Calculated properties

Crystal & Symmetry & Functional & Result \\
\hline
SrAl$_2$HfO$_6$ & #155 & PBE & unit cell volume (hexagonal axes) 314.3 Å³; number of atoms in the cell 30; volume per atom 10.48 Å³ \\
B2 NiGa & #221 & PBEsol & unit-cell volume (Z = 1) 23.75 Å³ \\
Rb$_2$Mg(H$_2$P$_2$O$_7$)$_2$·2H$_2$O & #2 & r2SCAN+rVV10 & unit-cell volume 355.9 Å³; number of atoms in the cell 31; volume per atom 11.48 Å³ \\
Ru$_2$ZnSn & #123 & PET-OMat-S (machine-learned potential) & volume of the unit cell 61.32 Å³; number of atoms in the cell 4 \\
HoScB$_4$ & #191 & r2SCAN & unit-cell volume 65.64 Å³; number of atoms in the cell 6; volume per atom 10.94 Å³ \\
Mg2STe & P3m1 & PBEsol & unit cell volume 110.0 Å³; number of formula units Z 1 \\
Sn$_2$TeSeO$_{10}$ & #5 & r2SCAN & volume of the unit cell 422.3 Å³; number of atoms in the cell 28 \\
SnSi$_3$Ge$_4$ & #156 & PBEsol & cell volume V 183.6 Å³; number of formula units Z 1 \\
Ba$_2$Ti$_2$Se$_3$Te$_3$ & #187 & PBEsol & conventional cell volume 287.3 Å³; number of formula units Z 1 \\
YMgCoH6 & F-43m & r2SCAN & cell volume 297.7 Å³; number of formula units Z 4 \\
rock-salt lead polonide & - & PBEsol & cell volume V 284.1 Å³; number of formula units Z 4; volume per atom 35.51 Å³ \\
MgZn$_2$O$_3$ & #156 & PBEsol & unit cell volume 71.12 Å³; number of formula units Z 1 \\